Computed values

LaMgB3O7 (space group Cmme) by r2SCAN → second-order elastic constant C44 114 GPa, second-order elastic constant C55 97.2 GPa, second-order elastic constant C66 126 GPa
Ir2InGa (space group P4/mmm) by r2SCAN → second-order elastic constant C11 368 GPa, second-order elastic constant C12 118 GPa, second-order elastic constant C13 176 GPa, second-order elastic constant C33 291 GPa, second-order elastic constant C44 79.9 GPa, second-order elastic constant C66 73.9 GPa